Calculations on monoclinic thorium dicarbide with GGA-PBEsol yield a unit cell volume of 181.6 Å³ and a number of atoms in the cell of 12.
Calculations on tetragonal InPS4 (I-4) with GGA-PBEsol yield a unit cell volume of 286.0 Å³ and a number of formula units Z of 2.
Calculations on hexagonal MnAl5 (P-62m) with SCAN+rVV10 yield a unit cell volume (6 atoms) of 83.82 Å³ and a volume per atom of 13.97 Å³.
Calculations on cubic thallium monotelluride (Fm-3m) with r²SCAN yield a unit cell volume of 260.6 Å³ and a number of atoms in the cell of 8.
With TM, we obtain for TaAg8 (I4/mmm) a unit cell volume of 304.2 Å³ and a number of atoms in the cell of 18.
With SevenNet-l3i5 (machine-learned potential), we obtain for HfNbC2 (Pmmn) a unit cell volume (8 atoms) of 95.63 Å³ and a volume per atom of 11.95 Å³.
With r2SCAN+rVV10, we obtain for tetragonal Ba3O2 (I4_1md) a unit cell volume of 729.6 Å³ and a number of atoms in the cell of 20.
Calculations on δ-TiCu with GGA-PBEsol yield a unit cell volume of 27.36 Å³, a number of atoms in the cell of 2 and a volume per atom of 13.68 Å³.